Computed values

Task: estimate the DFT (r2SCAN) result for HfTiAg (space group P4/nmm).
Answer: cell volume V 112.0 Å³ and number of atoms in the cell 6

Task: estimate the r2SCAN+rVV10 result for HgSO4·3H2O (space group Cc).
Answer: cell volume V 589.2 Å³ and number of atoms in the cell 60